DFT results

We ran r²SCAN on Ba12PtAu6 (No. 148) and found that its unit cell volume (hexagonal axes) is 2479 Å³ and its number of atoms in the cell is 57.
When Al4TeSeS2 (No. 6) is calculated with PET-OMat-S (machine-learned potential), the volume of the unit cell is 216.0 Å³, the number of formula units Z is 1 and the volume per atom is 27.00 Å³.